{"formula": "wurtzite-stannite Cu2CdGeS4", "sg": "Pmn21", "xc": "perturbation theory (r2SCAN)", "electronic permittivity, as AMSET was given it": 7.8}